Formula	Symmetry	Method	Result
cesium protactinium plutonium oxide Cs$_2$Pa$_3$PuO$_{12}$	No. 166	DFT (r2SCAN)	absolute local spin moment on Pu including SOC 1.08 Bohr magnetons
NiFeTe3	P-6c2	DFT (r2SCAN)	absolute local spin moment on Fe including SOC 2.93 Bohr magnetons
barium gadolinium platinum oxide BaGd$_2$PtO$_5$	No. 127	DFT (r2SCAN)	absolute local spin moment on Gd including SOC 6.81 Bohr magnetons
indium plutonium chloride InPuCl$_5$	No. 1	r2SCAN+U	absolute local spin moment on Pu including SOC 4.55 Bohr magnetons
CmH2At	R-3m	r2SCAN+rVV10	magnitude of the Cm spin magnetic moment with spin-orbit coupling 6.14 Bohr magnetons
palladium tantalum sulfide PdTa$_4$S$_8$	No. 194	DFT (r2SCAN)	absolute local spin moment on Pd including SOC 0.45 Bohr magnetons; total spin magnetic moment with spin-orbit coupling 1.14 μB per formula unit
uranium iridium sulfide UIrS$_4$	No. 10	r2SCAN+rVV10	absolute local spin moment on U including SOC 1.07 Bohr magnetons
Ce2PbAt2	P-3m1	r2SCAN+rVV10	absolute local spin moment on Ce including SOC 1.06 Bohr magnetons
Fe-Rh-Ir compound FeRh$_{12}$Ir$_3$	No. 123	DFT (r2SCAN)	absolute local spin moment on Fe including SOC 3.39 Bohr magnetons
platinum scandium oxide Pt$_2$ScO$_6$	No. 162	DFT (r2SCAN)	absolute local spin moment on Pt including SOC 0.11 Bohr magnetons; total spin magnetic moment with spin-orbit coupling 0.73 μB per formula unit
AmCdBi2	I4/mmm	r2SCAN+rVV10	absolute local spin moment on Am including SOC 6.46 Bohr magnetons
cesium cerium mercury telluride CsCeHgTe$_3$	No. 63	r2SCAN+rVV10	absolute local spin moment on Ce including SOC 1.04 Bohr magnetons
Cr$_3$Na$_2$Te$_2$Se$_4$	No. 12	DFT (r2SCAN)	absolute local spin moment on Cr including SOC 2.94 Bohr magnetons; absolute local spin moment on Te including SOC 0.18 Bohr magnetons; absolute local spin moment on Se including SOC 0.14 Bohr magnetons; total spin magnetic moment with spin-orbit coupling 8.36 μB per formula unit
TlMnC$_2$O$_6$	No. 2	r2SCAN+U	absolute local spin moment on Mn including SOC 3.42 Bohr magnetons
magnesium plutonium bromide MgPu$_2$Br$_6$	No. 12	r2SCAN+rVV10	absolute local spin moment on Pu including SOC 5.08 Bohr magnetons; total spin magnetic moment with spin-orbit coupling 11.74 μB per formula unit
Cu$_3$FeCmTi$_3$O$_{12}$	No. 148	r2SCAN+U	absolute local spin moment on Cu including SOC 0.68 Bohr magnetons; absolute local spin moment on Fe including SOC 4.00 Bohr magnetons; magnitude of the Cm spin magnetic moment with spin-orbit coupling 6.43 Bohr magnetons; total spin magnetic moment with spin-orbit coupling 8.83 μB per formula unit
rubidium yttrium neptunium oxide Rb$_3$Y$_3$NpO$_8$	No. 166	DFT (r2SCAN)	absolute local spin moment on Np including SOC 2.45 Bohr magnetons; total spin magnetic moment with spin-orbit coupling 2.86 μB per formula unit
Gd4U2O11	C2	r2SCAN+U	absolute local spin moment on Gd including SOC 6.82 Bohr magnetons; absolute local spin moment on U including SOC 0.82 Bohr magnetons; total spin magnetic moment with spin-orbit coupling 1.84 μB per formula unit
V-W-Fe compound V$_4$WFe	No. 123	DFT (r2SCAN)	absolute local spin moment on Fe including SOC 2.25 Bohr magnetons
uranium rhenium boride UReB$_3$	No. 194	DFT (r2SCAN)	absolute local spin moment on U including SOC 0.06 Bohr magnetons
Cr-Rh-Ir compound Cr$_2$Rh$_3$Ir$_3$	No. 6	DFT (r2SCAN)	absolute local spin moment on Cr including SOC 2.32 Bohr magnetons
K2AgPuCl6	P21/c	r2SCAN+U	absolute local spin moment on Pu including SOC 4.55 Bohr magnetons; total spin magnetic moment with spin-orbit coupling 4.85 μB per formula unit
Ti-Ta-Co compound Ti$_6$TaCo$_5$	No. 71	DFT (r2SCAN)	absolute local spin moment on Ti including SOC 0.34 Bohr magnetons; total spin magnetic moment with spin-orbit coupling 2.79 μB per formula unit
La-Ce-Pt-Sn compound La$_2$CePt$_3$Sn$_3$	No. 38	DFT (r2SCAN)	absolute local spin moment on Ce including SOC 0.98 Bohr magnetons; total spin magnetic moment with spin-orbit coupling 1.13 μB per formula unit
protactinium titanium chloride PaTiCl$_6$	No. 12	r2SCAN+U+rVV10	absolute local spin moment on Pa including SOC 0.92 Bohr magnetons; absolute local spin moment on Ti including SOC 1.49 Bohr magnetons; total spin magnetic moment with spin-orbit coupling 2.93 μB per formula unit
N$_2$H$_8$ReF$_6$	No. 164	r2SCAN+rVV10	absolute local spin moment on Re including SOC 1.44 Bohr magnetons
Ti-Rh-Au compound Ti$_6$RhAu	No. 200	DFT (r2SCAN)	absolute local spin moment on Ti including SOC 0.40 Bohr magnetons; total spin magnetic moment with spin-orbit coupling 1.08 μB per formula unit
Rh-Pd-Pt compound Rh$_2$Pd$_3$Pt$_3$	No. 71	DFT (r2SCAN)	absolute local spin moment on Rh including SOC 1.13 Bohr magnetons; total spin magnetic moment with spin-orbit coupling 4.34 μB per formula unit
potassium manganese uranium sulfide K$_2$MnU$_2$S$_6$	No. 12	r2SCAN+rVV10	absolute local spin moment on Mn including SOC 4.38 Bohr magnetons; absolute local spin moment on U including SOC 1.81 Bohr magnetons; total spin magnetic moment with spin-orbit coupling 8.76 μB per formula unit
C$_{20}$H$_{16}$N$_4$O$_{16}$Yb$_2$	No. 2	r2SCAN+rVV10	absolute local spin moment on Yb including SOC 0.86 Bohr magnetons
sodium silver uranium sulfide Na$_3$AgU$_2$S$_6$	No. 12	DFT (r2SCAN)	absolute local spin moment on U including SOC 1.79 Bohr magnetons; total spin magnetic moment with spin-orbit coupling 3.77 μB per formula unit
manganese cobalt antimonide Mn$_3$Co$_4$Sb	No. 139	DFT (r2SCAN)	absolute local spin moment on Mn including SOC 3.29 Bohr magnetons; absolute local spin moment on Co including SOC 1.18 Bohr magnetons; total spin magnetic moment with spin-orbit coupling 14.00 μB per formula unit